Task: estimate the r²SCAN+rVV10 result for Bi2O2Se (bismuth oxyselenide) (C2/c).
Answer: nearest neighbours (Bi–O) 2.19 Å and nearest neighbours (Bi–Se) 2.93 Å

Task: estimate the r²SCAN+U+rVV10 result for Cs3Fe2Cl9 (P63/mmc).
Answer: electron mass (in the ab plane) 30 m_e and electron mass (along c) 25 m_e

Task: estimate the r²SCAN+rVV10 result for C8H18Cl4N2O4Pt (P2_1/c).
Answer: electrons per atom (filled shells, C 2p) 2.6, band centre from the valence band top (filled shells, C 2p) -6.08 eV, electrons per atom (filled shells, O 2p) 4.6, band centre from the valence band top (filled shells, O 2p) -4.77 eV, electrons per atom (filled shells, Cl 3p) 5.5 and band centre from the valence band top (filled shells, Cl 3p) -2.73 eV

Task: estimate the r2SCAN result for Ag2IrLa3 (Cmmm).
Answer: interband ε2 (0.5 eV) 77, interband ε2 (0.75 eV) 40, interband ε2 (1 eV) 25, interband ε2 (1.25 eV) 18, interband ε2 (1.5 eV) 16 and interband ε2 (2 eV) 15

Q: What does r²SCAN+rVV10 give for CeCsSe3Sn (P2_1/m)?
A: The field gradient Vzz (Cs) is -6.59 ×10²¹ V/m², the field gradient's asymmetry (Cs) is 0.33, the quadrupole coupling size (Cs) is 0.547 MHz, the highest NQR line (Cs) is 0.116 MHz, the field gradient Vzz (Sn) is -11.9 ×10²¹ V/m² and the field gradient's asymmetry (Sn) is 0.15.

Q: What does r2SCAN give for Al2Bi2Sr (P6_3/mmc)?
A: The lowest optical phonon at the zone centre (negative if imaginary) is 30.87 cm⁻¹.

Q: What does r2SCAN give for Dy3Co6Sn5 (Immm)?
A: The nearest neighbours (Co–Co) is 2.52 Å, the nearest neighbours (Co–Sn) is 2.57 Å and the nearest neighbours (Dy–Co) is 3.00 Å.

Q: What does r2SCAN give for AgMg2Sc2(101) (I4/mmm) (Ag-terminated, with Mg beneath)?
A: The work function is 3.75 eV.